Calculations on NF3 (P63mc) with r2SCAN yield a unit cell volume of 120.5 Å³ and a number of atoms in the cell of 8.
Calculations on ScTiCu₄Al₂ (P4/mmm, tetragonal) with optB88-vdW yield a unit cell volume of 113.8 Å³, a number of atoms in the cell of 8 and a volume per atom of 14.23 Å³.
Calculations on Y₂ScZn₆ (P6/mmm, hexagonal) with r2SCAN yield a conventional cell volume (9 atoms) of 171.4 Å³.
With SevenNet-l3i5 (machine-learned potential), we obtain for NbSiO₄ (Cmmm, orthorhombic) a volume of the unit cell of 120.3 Å³, a number of formula units Z of 2 and a volume per atom of 10.03 Å³.
With SevenNet-0 (machine-learned potential), we obtain for BaV2SnO6 (P4/mmm) a unit cell volume (10 atoms) of 124.3 Å³.
With r2SCAN+SOC, we obtain for Nb₄Pd₃PtGe₄ (Pm, monoclinic) a unit cell volume (Z = 1) of 190.6 Å³ and a volume per atom of 15.89 Å³.
With GFN1-xTB (tight binding), we obtain for SnGe (P-3m1, trigonal) a unit-cell volume of 114.2 Å³, a number of formula units Z of 2 and a volume per atom of 28.55 Å³.
With PBEsol, we obtain for CdS (P3m1, trigonal) a unit-cell volume (Z = 14) of 691.7 Å³.
Calculations on Cs₄AgAuPAs (Cm, monoclinic) with PBEsol yield a volume of the unit cell of 543.8 Å³ and a number of formula units Z of 2.
Calculations on AgCuAlGaTe₄ (I-4, tetragonal) with optB88-vdW yield a unit cell volume of 474.8 Å³ and a number of atoms in the cell of 16.
With PET-OMat-S (machine-learned potential), we obtain for NiAsSe (Immm) (remark: doubtful: it relaxed to a cell whose proportions differ from the given one's by over 8%) a conventional cell volume of 238.9 Å³, a number of formula units Z of 4 and a volume per atom of 19.91 Å³.
With SevenNet-0 (machine-learned potential), we obtain for TaTiRu₃Co₃ (P4mm, tetragonal) a unit cell volume of 106.2 Å³ and a number of atoms in the cell of 8.
With HSE06, we obtain for SrS₃ (P-42₁m, tetragonal) a unit cell volume of 179.9 Å³ and a number of atoms in the cell of 8.
With PBEsol, we obtain for TiSiGe (P2/c, monoclinic) a unit-cell volume (Z = 4) of 175.7 Å³.
With PET-OMat-S (machine-learned potential), we obtain for GeSb₂Te₄ (R-3m, rhombohedral) a unit-cell volume (hexagonal axes, 21 atoms) of 629.9 Å³.
With PET-MAD-S 1.6 (machine-learned potential), we obtain for MgAg₂GeSe₄ (Ama2, orthorhombic) a unit cell volume (32 atoms) of 828.9 Å³.
Calculations on VPd₈Pt₂ (C2/m, monoclinic) with r2SCAN yield a volume of the unit cell of 324.9 Å³ and a number of formula units Z of 2.
Calculations on TlHg₂InF₈ (P-1, triclinic) with r2SCAN yield a cell volume of 196.4 Å³, a number of atoms in the cell of 12 and a volume per atom of 16.37 Å³.
Calculations on Sn3As4 (P-43m) with rev-vdW-DF2 yield a unit cell volume of 202.0 Å³ and a number of formula units Z of 1.
Calculations on Ga₂CO (P3m1, trigonal) with PBE yield a volume of the unit cell (4 atoms) of 51.31 Å³.
Calculations on C₉H₇N₅ (P-1, triclinic) with r2SCAN+D3(BJ) yield a unit cell volume of 417.9 Å³ and a number of atoms in the cell of 42.
With r2SCAN+rVV10, we obtain for SrAuGa (P2₁3, cubic) a cell volume V of 308.8 Å³ and a number of atoms in the cell of 12.
With r2SCAN+rVV10, we obtain for AgCd₂GaSe₂S₂ (Pm, monoclinic) a cell volume of 200.1 Å³ and a number of formula units Z of 1.
With optB88-vdW, we obtain for NiSn (P6₃/mmc, hexagonal) a cell volume V of 70.10 Å³ and a number of atoms in the cell of 4.
Calculations on HfNb₂Mo (Immm, orthorhombic) with r2SCAN yield a volume of the unit cell (8 atoms) of 145.9 Å³.
Calculations on ordered Hg₀.₅Zn₀.₅Se₀.₅Te₀.₅ (R3m, rhombohedral) with mBEEF yield a unit cell volume (hexagonal axes, 12 atoms) of 348.3 Å³.
With PBEsol, we obtain for AuAg₈ (I4/mmm, tetragonal) a unit cell volume (Z = 2) of 300.7 Å³.
Calculations on CaAs (Fm-3m, cubic) with r2SCAN yield a unit-cell volume (8 atoms) of 216.3 Å³.
Calculations on In2AsBi (I-42d) with r2SCAN yield a cell volume V of 530.0 Å³ and a number of formula units Z of 4.
Calculations on CuI (P4/nmm) with LDA yield a unit cell volume (4 atoms) of 96.77 Å³.
With PBEsol, we obtain for MoWPt₄NiSi₅ (Pm, monoclinic) a volume of the conventional unit cell (Z = 1) of 173.4 Å³ and a volume per atom of 14.45 Å³.
Calculations on GeSi₅ (P3m1, trigonal) with PET-OMat-S (machine-learned potential) yield a unit cell volume of 125.3 Å³, a number of formula units Z of 1 and a volume per atom of 20.89 Å³.